Ca2NbN3 (C2/c) | DFT (r2SCAN) | ΔE<sub>hull</sub> 17 meV atom⁻¹ | energy of cohesion 5.56 eV atom⁻¹ | theoretical density 3.87 g/cm^3
rhodium(001) on baddeleyite-type zirconia(111) | r2SCAN+rVV10 with HSE06 band edges | n-type SBH 1.88 eV
NaSrCaInO<sub>4</sub> (#13) | DFT (r2SCAN) | decomposition energy ΔE<sub>d</sub> (compound minus competing phases) 28 meV atom⁻¹
Ba2PdCuP2 (P-6m2) | DFT (r2SCAN) | λ<sub>ep</sub> 0.30 | partial λ of the lowest three phonon branches relative to λ<sub>tot</sub> 18 % | superconducting critical temperature T<sub>c</sub> 0.00 K | anisotropic superconducting transition temperature 0.90 K | phonon-enhanced Sommerfeld coefficient 4.1 mJ/(K² mol of formula units) | total DOS at the Fermi level (both spins) 0.22 per eV per atom
BaZn<sub>2</sub>(AsO<sub>4</sub>)<sub>2</sub> (#14), Mo dopant on an As site, atomic position 4e: 0.45, 0.7, 0.07 | r2SCAN with HSE06 band edges | number of unpaired electrons per defect of charge +1 0.00 | number of unpaired electrons per defect of charge 0 1
49.3Al<sub>2</sub>O<sub>3</sub>–50.7SiO<sub>2</sub> glass (mol%) | r2SCAN with HSE06's shift (remark: a learned potential made the glass) | calculated E<sub>Tauc</sub> 5.930 eV | RI at 633 nm 1.620
YTaN<sub>2</sub> (#194) | DFT (r2SCAN) | reflectivity at 450 nm 52 % | reflectivity at 550 nm 47 % | reflectivity at 633 nm 48 % | reflectivity at 650 nm 48 %
IrBi3 (Im-3) | r2SCAN+rVV10 | Ir–Bi nearest-neighbor distance 2.72 Å
BaCu(SeO<sub>3</sub>)<sub>2</sub> (#15) | r2SCAN+U | theoretical density 4.54 g/cm^3 | decomposition energy ΔE<sub>d</sub> (compound minus competing phases) -11 meV atom⁻¹
Nb3W2Al (P4/mmm), on the lattice of V3W2Al | DFT (r2SCAN) | phonon-limited basal-plane resistivity at room temperature 17.86 μΩ cm | phonon-limited resistivity along the c axis at room temperature 18.31 μΩ cm | λ<sub>e</sub>-ph 0.387 | conduction-electron mean free path at room temperature 7.440 nm
Bi<sub>2</sub>MgRuO<sub>6</sub> (#14) | DFT (r2SCAN) | energy of cohesion 4.53 eV atom⁻¹ | theoretical density 8.54 g/cm^3 | DFT+SOC formation energy -1.479 eV atom⁻¹
MnGeS<sub>3</sub> (#14) | r2SCAN+rVV10 | Ge–S nearest-neighbor distance 2.21 Å | Mn–S nearest-neighbor distance 2.44 Å
CuAu-ordered CuAlSe<sub>2</sub> (#115), under uniaxial strain of +1.6% in the [110] direction | HSE06+D3 | calculated energy band gap 2.09 eV [experiment: unstrained CuAlSe2 (I-42d): band gap = 2.7 eV]
Np<sub>2</sub>ONS (#156) | DFT (r2SCAN) | calculated energy band gap 0.43 eV
K<sub>2</sub>PuSnS<sub>4</sub> (#10) | r2SCAN+rVV10 | ΔE<sub>hull</sub> 39 meV atom⁻¹ | energy of cohesion 4.09 eV atom⁻¹ | theoretical density 4.49 g/cm^3 | DFT+SOC formation energy -1.424 eV atom⁻¹
La<sub>4</sub>ThP<sub>5</sub> (#87) | r2SCAN+rVV10 | average QTAIM atomic volume of La 22.3 Å3 | average QTAIM atomic volume of Th 23.1 Å3 | average QTAIM atomic volume of P 31.6 Å3